First-principles data

* In₃GaAl₂Sb₆ [P3m1, no. 156]: r²SCAN enthalpy of formation -0.22 eV/atom
* BaIn2O4 [P21/m]: GGA-PBEsol enthalpy of formation -1.98 eV/atom
* Ba2ZrPdO6 [Fm-3m]: optB88-vdW enthalpy of formation -2.75 eV/atom
* ThCo₂Sn₂ [P4/nmm, no. 129]: r²SCAN enthalpy of formation -0.26 eV/atom
* BaMo₂O₅(SeO₃)₂ [Cmc2₁, no. 36]: r²SCAN enthalpy of formation -1.84 eV/atom
* TiCuAl₄ [I4/mmm, no. 139]: GGA-PBEsol enthalpy of formation -0.32 eV/atom
* Mn6Co5Pt [Immm]: SevenNet-0 (machine-learned potential) enthalpy of formation -0.05 eV/atom
* Cu₂Al [Cmcm, no. 63]: LDA (remark: doubtful: it includes the strain energy of another functional's geometry) enthalpy of formation -0.22 eV/atom [experiment: Cu2Al (γ): formation enthalpy -68.9 kJ/mol]
* Ca₂Cu₄AgGa₃ [P-4m2, no. 115]: r²SCAN enthalpy of formation -0.26 eV/atom
* ZnThN2 [R-3m]: r2SCAN+rVV10 enthalpy of formation -1.08 eV/atom
* YNiBC [P4/nmm, no. 129]: r²SCAN enthalpy of formation -0.60 eV/atom
* Ag₄Au₃Sn₂ [C2/m, no. 12]: r²SCAN enthalpy of formation 0.00 eV/atom
* Ni3Bi2Se2 [R-3m]: r²SCAN enthalpy of formation -0.15 eV/atom
* Zr₀.₃₅Hf₀.₆₅Se₃ [P2₁/m, no. 11], random substitutional alloy: r2SCAN+rVV10 enthalpy of formation -1.20 eV/atom
* Sn3Te3Se [P21/m]: r2SCAN+rVV10 enthalpy of formation -0.25 eV/atom
* Cu₄Sc₅Zr₁₀N₂₀ [C2/m, no. 12]: r²SCAN enthalpy of formation -1.56 eV/atom
* Sc3Se2S [Immm]: r²SCAN enthalpy of formation -1.92 eV/atom
* Au2InSnSb2 [R3m]: GGA-PBEsol enthalpy of formation -0.08 eV/atom
* SnTi₂Se₆ [C2/m, no. 12]: optB88-vdW (remark: doubtful: it includes the strain energy of another functional's geometry) enthalpy of formation -0.85 eV/atom
* SrCdO₂ [Pnma, no. 62]: SevenNet-0 (machine-learned potential) enthalpy of formation -1.92 eV/atom
* La₆Fe₁₃Sn [I4/mcm, no. 140]: r²SCAN enthalpy of formation -0.08 eV/atom
* Zr₃Ga [I-4, no. 82], NM calculation: r²SCAN enthalpy of formation -0.36 eV/atom
* Zr₁₁Co₄In₉ [Cmmm, no. 65]: r²SCAN enthalpy of formation -0.41 eV/atom
* HfNbRh₆ [P4/mmm, no. 123]: PET-OMat-S (machine-learned potential) enthalpy of formation -0.64 eV/atom